Simulation summary

- antiperovskite potassium auride oxide: DFT-r2SCAN conventional cell volume 142.4 Å³, number of atoms in the cell 5